intermetallic Ti2Nb5 (No. 139) was studied in r²SCAN, where its resistivity times mean free path along worst axis equals 18.8 ×10⁻¹⁶ Ω m².

Nb4GaC2 (niobium gallium carbide) (No. 166) was studied in r²SCAN, where its resistivity times mean free path along worst axis equals 15.0 ×10⁻¹⁶ Ω m².

Within r²SCAN, Ba2RhPd3As4 (barium rhodium palladium arsenide) (No. 115) is found to have a resistivity times mean free path along worst axis of 130 ×10⁻¹⁶ Ω m².

Within r²SCAN, Mo2IrB2 (Pnnm) is found to have a resistivity times mean free path along worst axis of 18.9 ×10⁻¹⁶ Ω m².

Within r²SCAN, intermetallic CeNiGa2 (No. 65) is found to have a resistivity times mean free path along worst axis of 46.5 ×10⁻¹⁶ Ω m².

Within r²SCAN, La3YSn2 (Ibam) is found to have a resistivity times mean free path along worst axis of 45.1 ×10⁻¹⁶ Ω m² and a spin polarisation of current of 50 %.

Within r²SCAN, intermetallic Ca2GaSn2 (No. 12) is found to have a resistivity times mean free path along worst axis of 40.1 ×10⁻¹⁶ Ω m².

ErCo6Ge6 (erbium cobalt germanide) (No. 191) was studied in r²SCAN, where its resistivity times mean free path along worst axis equals 55.8 ×10⁻¹⁶ Ω m².